First-principles data

cubic antiperovskite Ba₃BiN; r²SCAN+rVV10; cell volume (5 atoms) 167.5 Å³
MnGa2Se4 in I-4; r²SCAN+rVV10; unit-cell volume (Z = 2) 344.8 Å³
TaCo₃ in I4/mmm, no. 139; MACE-MPA-0 (machine-learned potential); cell volume (8 atoms) 98.63 Å³; volume per atom 12.33 Å³
iridium oxide (IrO₂) in P4₂/mnm, no. 136; hybrid DFT (HSE06); unit cell volume 62.68 Å³; number of formula units Z 2
YCuGa₅ in P4/mmm, no. 123; DFT (r2SCAN); unit cell volume (7 atoms) 125.1 Å³
orthorhombic triiron boride; DFT (r2SCAN); unit cell volume (Z = 4) 158.6 Å³; volume per atom 9.910 Å³
Hf₂Ta₃As₄ in Cm, no. 8; PET-MAD-S 1.6 (machine-learned potential); unit cell volume 355.1 Å³; number of formula units Z 2
Sr2Zn2Sb2O in P63/mmc; r²SCAN+D3(BJ)-ATM; unit cell volume (Z = 2) 333.6 Å³
Ti5Mo in P-1; DFT (PBEsol); volume of the unit cell 97.46 Å³; number of formula units Z 1
Ti₂Sn₃ in Cmce, no. 64; DFT (r2SCAN); unit cell volume (40 atoms) 837.6 Å³
ScIr₃B₂ in P6/mmm, no. 191; GAM; conventional cell volume (Z = 1) 76.58 Å³
SnSi₄C₅ in R3m, no. 160; LAK; volume of the unit cell (hexagonal axes) 347.2 Å³; number of formula units Z 3